{"formula": "B-ditantalum pentoxide", "case": "+0.75% strain applied along the [100] axis", "xc": "hybrid DFT (HSE06)", "first-shell Ta bond distance (max.) [Å]": 2.139, "mean lateral strain ε_lat [%]": -0.216}